crystal  symmetry  method  result
MnFePtNi5  Immm  PET-OMat-S (machine-learned potential)  unit cell volume (32 atoms) 379.7 Å³
As₂O₂Sr₂Zn₃  No. 139  r2SCAN meta-GGA  volume of the conventional unit cell 316.0 Å³; number of atoms in the cell 18
CsCoCl4  C2/c  r2SCAN+rVV10  cell volume V 620.6 Å³; number of formula units Z 4
Fe₂ReSi  No. 225  OFR2  cell volume V (Z = 4) 186.9 Å³
InRhVO6  P42nm  r2SCAN meta-GGA  unit-cell volume (18 atoms) 196.6 Å³
MoP₃ReTa  No. 38  DFT (PBEsol)  unit cell volume 173.7 Å³; number of formula units Z 2
SnSrTe₂  No. 166  PET-MAD-S 1.6 (machine-learned potential)  unit-cell volume (hexagonal axes, Z = 3) 422.4 Å³; volume per atom 35.20 Å³
C₆H₅IN₂  No. 2  PET-MAD-S 1.6+D3(BJ) (machine-learned potential)  conventional cell volume 360.6 Å³; number of formula units Z 2